DFT results

With r²SCAN, we obtain for RhPd2Bi4 in C2/m a field gradient Vzz (Rh) of 1.70 ×10²¹ V/m², a field gradient's asymmetry (Rh) of 0.75, a field gradient Vzz (Pd) of -3.73 ×10²¹ V/m², a field gradient's asymmetry (Pd) of 0.32, a quadrupole coupling size (Pd) of 59.5 MHz and a highest NQR line (Pd) of 17.5 MHz.
Calculations on TiZnGaAl in Pmmm with r²SCAN yield a plasma energy of 5.2 eV, a root mean square Fermi speed of 0.74 ×10⁶ m/s, a coupling weighted logarithmic mean phonon energy of 26 meV, a coupling weighted root mean square phonon energy of 29 meV, a lambda times mean square phonon energy of 130 meV² and a phonon energy below which half of lambda lies of 30 meV.
With r²SCAN, we obtain for Y2PdSn3 in Cm a resistivity times mean free path along worst axis of 27.4 ×10⁻¹⁶ Ω m².
With AMSET without the carriers' screening of phonons (r²SCAN's bands fitted to HSE06's, with spin-orbit coupling), we obtain for CdSb2 in P2_1/c a mobility of holes at 300 K by AMSET of 297 cm²/(V s), a Seebeck coefficient with 10¹⁹ holes per cm³ at 300 K by AMSET of 229 μV/K, a mobility of holes at 300 K by AMSET along the second-best axis of 146 cm²/(V s), a rate at which polar phonons scatter holes in the pure crystal at 300 K of 20.3 per ps, a share of polar phonons in the pure crystal's scattering of holes at 300 K of 85 % and a conductivity with 10¹⁹ holes per cm³ at 300 K by AMSET of 282 S/cm.
With the bands' velocities (r²SCAN, with PBEsol's spin-orbit correction), we obtain for LaCuSb2 in P4/nmm a plasma energy in r2SCAN, with any correction for spin-orbit coupling of 4.48 eV.
With HSE, we obtain for Rb4K2Fe2O5 in C2/m an electronic permittivity of 3.05, a refractive index of 1.75, a birefringence of 0.064, a reflectance below the gap of 0.074 and an electronic polarisability of 27.0 Å³ per formula unit.
With r²SCAN+rVV10, we obtain for Ag3Ga3SiSe8 in P-4 an electron density of states mass of 0.16 m_e, an effective density of conduction states at 300 K of 1.6e+18 per cm³, a distance to the next conduction band of 1.10 eV, a hole mass of 1.3 m_e, a hole density of states mass of 4.9 m_e and an effective density of valence states at 300 K of 2.7e+20 per cm³.
With r²SCAN, we obtain for V10Co in C2/m a magnetisation of 0.10 T and a spin polarisation at Fermi level of -6 %.